formula  symmetry  case  functional  remark  result  measured
Rh8Ag4Te5  I4/m  -  r²SCAN  -  calculated band gap 0.00 eV  -
NdNi4In  F-43m  compare: mixture  LDA against the same mixture relaxed again  -  energy in LDA above the mixture of its competing phases -9 meV per atom  -
ZrNb3  Pm-3n  -  r²SCAN  -  density 7.88 g/cm³; energy above competing phases 152 meV/atom; cohesive energy 6.09 eV/atom; states at Fermi level 1.44 per eV per atom  -
BaTc2As2  I4/mmm  -  r²SCAN  the magnetic order is undecided  net magnetic moment 0.34 μB per atom  -
CsLuO2  I-42d  -  HSE06  -  calculated band gap 4.53 eV  -
BaAgOS  C2/m  -  HSE06  -  calculated least direct gap 2.65 eV; density 5.71 g/cm³  -
L12 Ni3Si  -  -  PBEsol  -  lattice constant a 3.461 Å; density 8.177 g/cm³; mean distance to the nearest neighbour 2.447 Å  a = 3.5 Å (L1_2), density 7.857 g/cm³ (X-ray)
Nb2V3Ga  Cm  -  r²SCAN, from the Fermi surface  -  mean plasma frequency 1.83 eV  -